Calculated properties

With r2SCAN+rVV10, we obtain for orthorhombic Mo₄Co₂CuNi intermetallic (Pmm2) (superlattice period 2 + 2) a V/N of 12.8 Å3/atom. With r2SCANh, we obtain for tetragonal magnesium manganese telluride Mg₃MnTe₄ (P4̄m2) an E_f of -1.01 eV per atom. With r2SCAN+rVV10 shifted to the HSE06 gap, we obtain for cubic francium yttrium copper chloride Fr₂YCuCl₆ (Fm3̄m) a refractive index in the long-wavelength limit of 1.80, an electronic part of the relative permittivity (ε_el) of 3.24, an optical constant n at 589 nm of 1.83, an Abbe coefficient of 38, a threshold energy for direct absorption of 1 per micrometer of 4.60 eV and a computed blueshift of the absorption onset from the bandgap of 0.15 eV. With r2SCAN+rVV10, we obtain for cubic YPo (Fm3̄m) a λ at the reflectance dip of 520 nm and a dip reflectivity R_dip of 12 %.